Simulation summary

crystal	space group	theory	remark	result
orthorhombic Li₂Ba₂CdTe₂SeF₂	#44	r2SCAN meta-GGA	-	net moment 0.00 μB/formula unit
tetragonal Ba₈Ag₂As₂Se₃S	#115	r2SCAN meta-GGA	-	total spin moment 0.00 μB/formula unit
orthorhombic Cr₂FeAl	#47	SCAN+rVV10	doubtful; another spin order may be lower	total spin moment 0.76 μB per formula unit
β-Cu2V2O7	C2/c	r2SCAN meta-GGA	-	total magnetic moment per formula unit 0.00 μ_B